DFT results

* intermetallic ZrPtAl (P-62m, no. 189): r2SCAN calculated E_g^SOC 0.00 eV
* hafnium indium phosphide Hf₂InP (R-3m, no. 166): r2SCAN calculated E_g^SOC 0.00 eV
* Hf3Pd2CuAl3 (P-62m): r2SCAN calculated E_g^SOC 0.00 eV
* Y3TeO7 (Cmcm): r2SCAN calculated E_g^SOC 0.00 eV
* BaNi5Sb2 (Immm): r2SCAN calculated E_g^SOC 0.00 eV
* Rb3PaU2S6 (C2/m): r²SCAN+rVV10 calculated E_g^SOC 0.00 eV
* intermetallic Ca₂PtZn₄Ga₃ (P-4m2, no. 115): r2SCAN calculated E_g^SOC 0.00 eV
* Mn₃Sc₂Te₃O₁₈ (R32, no. 155): HSE06 calculated E_g^SOC 3.94 eV